DFT results

| Compound | Symmetry | Method | Result |
|---|---|---|---|
| LaPbTe2 | P4/mmm, No. 123 | DFT (PBEsol) | electronic density of states near the Fermi level (within about 0.4 eV) 0.567 states/eV per atom; highest Gamma-point phonon wavenumber of the calculated cell 144.2 cm^-1; mixing enthalpy with respect to Fm-3m LaTe and Fm-3m PbTe 49.20 meV per atom |
| NbMoSSe3 | Pmm2 | r2SCAN meta-GGA | electronic density of states near the Fermi level (within about 0.4 eV) 0.419 states/eV per atom |